Computed values

orthorhombic Ta4CuNi2 [Cmmm, orthorhombic] by WC -> near-Fermi-level density of states (DOS, window half-width ≈ 0.2 eV) 0.968 states/eV per atom
monoclinic In4P6N12S [Cm, monoclinic] by r²SCAN (remark: signs depend on the cell's orientation) -> purely electronic Pockels coefficient r11 -1.01 pm/V, purely electronic Pockels coefficient r21 0.38 pm/V, purely electronic Pockels coefficient r31 -0.57 pm/V, purely electronic Pockels coefficient r51 -1.22 pm/V, purely electronic Pockels coefficient r13 -1.30 pm/V, purely electronic Pockels coefficient r62 0.37 pm/V
monoclinic Ca2LaRuO6 [Pc, monoclinic] by HSE -> calculated smallest direct gap 2.89 eV
HfGa2Al [I-4m2] by r²SCAN -> absolute value of the nuclear quadrupole coupling constant of aluminum 4.76 MHz, maximum aluminum nuclear quadrupole resonance (NQR) frequency 1.43 MHz
orthorhombic Ba3MgSi2 [Ibam, orthorhombic] by r²SCAN -> average phonon frequency of the Ba atoms 72 cm⁻¹, average phonon frequency of the Mg atoms 189 cm⁻¹, average phonon frequency of the Si atoms 187 cm⁻¹
Y2NbIr3 [P63/mmc] by r²SCAN -> number of electrons in occupied 4d states per Y atom 2.1, centroid of the occupied Y 4d PDOS (E_F = 0) -2.68 eV, number of electrons in occupied 4d states per Nb atom 4.2, centroid of the occupied Nb 4d PDOS (E_F = 0) -2.85 eV, number of electrons in occupied 5d states per Ir atom 7.9, centroid of the occupied Ir 5d PDOS (E_F = 0) -3.11 eV
hexagonal Zr5Si3S [P6_3/mcm, hexagonal] by r²SCAN -> avg. Bader vol. (Zr) 14.9 Å3, avg. Bader vol. (Si) 23.9 Å3, avg. Bader vol. (S) 18.1 Å3
monoclinic CdRuCl6 [C2/m, monoclinic] by r2SCAN+rVV10 -> mean Bader charge on cadmium atoms 1.22 e, mean Bader charge on ruthenium atoms 1.41 e, mean Bader charge on chlorine atoms -0.44 e
monoclinic ordered La2BiAs0.5P0.5 [P2/m, monoclinic] by r2SCAN+rVV10 -> density of states at the Fermi level with spin-orbit coupling 0.15 per eV per atom
PtSn(10-11) (P6_3/mmc) grown on RbLuS2(0001) (R-3m) by r2SCAN+rVV10 (remark: this method failed a lab check: work of separation) -> ideal work of separation (W_sep) 0.45 J/m^2
CsCl-type cadmium monoxide by r²SCAN (remark: elastically unstable) -> stiffness coefficient c11 353 GPa, stiffness coefficient c12 55.6 GPa, stiffness coefficient c44 -28.9 GPa
hexagonal RuIr3 [P6_3/mmc, hexagonal] by r²SCAN -> Wulff-averaged surface energy 2.76 J/m^2, relative area of the most exposed facet family in the Wulff construction 40 %, Wulff shape flatness 1.04, particle elongation (Gibbs–Wulff construction) 1, Wulff crystal sphericity 0.95, formation energy at a particle size of 5 nm 0.305 eV per atom
double perovskite strontium yttrium niobate, at 300 kelvin by r²SCAN -> lattice heat conductivity 2.8 W/(m K), k_L (no isotope scattering) 2.8 W/(m K), phonon thermal conductivity κ_ph in grains of size 100 nm 2.2 W/(m K), thermal diffusivity of the lattice 1.2 mm²/s, isochoric heat capacity Cv 2.41 MJ/(m³ K), mode-heat-capacity-weighted average anharmonic linewidth as a percentage of frequency 3.5
hexagonal ScRh6SiP3 [P-6, hexagonal] by r²SCAN -> average interband dielectric loss factor ε″ over the 800–2500 nm band 31
monoclinic PrZn3GaN4 [P2_1/m, monoclinic], spin-restricted by r²SCAN -> D_calc 6.72 g/cm^3
Rb6AgI5 [C2/m] by r2SCAN+rVV10 -> volume per atom 48.3 Å3/atom